Computed values

NbTa2Mo (#225) | r2SCAN-L | cell volume V 279.0 Å³ | number of formula units Z 4 | volume per atom 17.44 Å³
RbK2TlI4 (#10) | PBEsol | cell volume V (Z = 1) 350.4 Å³